Simulation summary

DFT-r2SCAN predicts that tetragonal NbRu2Cu [P4/mmm, No. 123] has a ΔHf of -0.1 eV atom⁻¹.
DFT-r2SCAN predicts that YbRh3Ge2 [Imma] has a ΔHf of -0.8 eV atom⁻¹.